Simulation summary

Formula & Symmetry & Functional & Result \\
\hline
TiTaCrCo & F-43m, no. 216 & DFT-r2SCAN & Ti 3d projected DOS at the Fermi level (states/eV per Ti atom) 0.28; Ta 5d projected DOS at the Fermi level (states/eV per Ta atom) 0.25; Cr 3d projected DOS at the Fermi level (states/eV per Cr atom) 0.43; Co 3d projected DOS at the Fermi level (states/eV per Co atom) 0.20 \\
TiV2Se4S2 & P3m1 & r2SCAN+rVV10 & Ti 3d projected DOS at the Fermi level (states/eV per Ti atom) 0.89; V 3d projected DOS at the Fermi level (states/eV per V atom) 0.052; Se 4p projected DOS at the Fermi level (states/eV per Se atom) 0.013; S 3p projected DOS at the Fermi level (states/eV per S atom) 0.077 \\
Sr3In2Ge4 & C2/m, no. 12 & DFT-r2SCAN & Sr 4d projected DOS at the Fermi level (states/eV per Sr atom) 0.051; In 5s projected DOS at the Fermi level (states/eV per In atom) 0.012; In 5p projected DOS at the Fermi level (states/eV per In atom) 0.019; Ge 4s projected DOS at the Fermi level (states/eV per Ge atom) 0.008; Ge 4p projected DOS at the Fermi level (states/eV per Ge atom) 0.083 \\
Pt4Cu5Al & P-1 & DFT-r2SCAN & Pt 5d projected DOS at the Fermi level (states/eV per Pt atom) 0.35; Cu 3d projected DOS at the Fermi level (states/eV per Cu atom) 0.16; Al 3p projected DOS at the Fermi level (states/eV per Al atom) 0.25 \\
MoFe3Pt12 & P4/mmm, no. 123 & DFT-r2SCAN & Mo 4d projected DOS at the Fermi level (states/eV per Mo atom) 1.27; Fe 3d projected DOS at the Fermi level (states/eV per Fe atom) 0.53; Pt 5d projected DOS at the Fermi level (states/eV per Pt atom) 0.60 \\
CaY2Se3 & Immm, no. 71 & DFT-r2SCAN & Ca 3d projected DOS at the Fermi level (states/eV per Ca atom) 0.24; Y 4d projected DOS at the Fermi level (states/eV per Y atom) 0.85; Se 4p projected DOS at the Fermi level (states/eV per Se atom) 0.065 \\
DyIrSi3 & I4mm, no. 107 & DFT-r2SCAN & Dy 5d projected DOS at the Fermi level (states/eV per Dy atom) 0.22; Ir 5d projected DOS at the Fermi level (states/eV per Ir atom) 0.22; Si 3p projected DOS at the Fermi level (states/eV per Si atom) 0.18 \\
Ba2ZnBi6 & C2/m, no. 12 & r2SCAN+rVV10 & Ba 5d projected DOS at the Fermi level (states/eV per Ba atom) 0.31; Zn 3d projected DOS at the Fermi level (states/eV per Zn atom) 0.011; Bi 6s projected DOS at the Fermi level (states/eV per Bi atom) 0.031; Bi 6p projected DOS at the Fermi level (states/eV per Bi atom) 0.53 \\
LaPt2SbAs & P4/nmm, no. 129 & DFT-r2SCAN & As 4p projected DOS at the Fermi level (states/eV per As atom) 0.19 \\
Sc3AgZn2 & P4/mmm, no. 123 & DFT-r2SCAN & Sc 3d projected DOS at the Fermi level (states/eV per Sc atom) 1.06; Ag 4d projected DOS at the Fermi level (states/eV per Ag atom) 0.054; Zn 3d projected DOS at the Fermi level (states/eV per Zn atom) 0.019 \\
La2Co2Ni & C2/m, no. 12 & DFT-r2SCAN & La 5d projected DOS at the Fermi level (states/eV per La atom) 0.53; La 4f projected DOS at the Fermi level (states/eV per La atom) 0.076; Ni 3d projected DOS at the Fermi level (states/eV per Ni atom) 0.48; Co 3d projected DOS at the Fermi level (states/eV per Co atom) 0.50 \\
MnPt5 & P-62m, no. 189 & DFT-r2SCAN & Mn 3d projected DOS at the Fermi level (states/eV per Mn atom) 0.32; Pt 5d projected DOS at the Fermi level (states/eV per Pt atom) 1.47 \\
Mg2PdAu & P4/mmm, no. 123 & DFT-r2SCAN & Pd 4d projected DOS at the Fermi level (states/eV per Pd atom) 0.17; Au 5d projected DOS at the Fermi level (states/eV per Au atom) 0.048 \\
AgBi4S7 & Cm, no. 8 & r2SCAN+rVV10 & Ag 4d projected DOS at the Fermi level (states/eV per Ag atom) 0.71; Bi 6s projected DOS at the Fermi level (states/eV per Bi atom) 0.048; Bi 6p projected DOS at the Fermi level (states/eV per Bi atom) 0.046; S 3p projected DOS at the Fermi level (states/eV per S atom) 0.43 \\
LaZnIn3 & I-4m2, no. 119 & DFT-r2SCAN & La 5d projected DOS at the Fermi level (states/eV per La atom) 0.46; La 4f projected DOS at the Fermi level (states/eV per La atom) 0.15; Zn 3d projected DOS at the Fermi level (states/eV per Zn atom) 0.006; In 5s projected DOS at the Fermi level (states/eV per In atom) 0.038; In 5p projected DOS at the Fermi level (states/eV per In atom) 0.16 \\
CaPt4In6 & I-42m, no. 121 & DFT-r2SCAN & Ca 3d projected DOS at the Fermi level (states/eV per Ca atom) 0.36; Pt 5d projected DOS at the Fermi level (states/eV per Pt atom) 0.21; In 5s projected DOS at the Fermi level (states/eV per In atom) 0.055; In 5p projected DOS at the Fermi level (states/eV per In atom) 0.51 \\